CoMn2Pd in No. 123
functional: DFT-PBE
magnetic moment per formula unit: 9.08 μB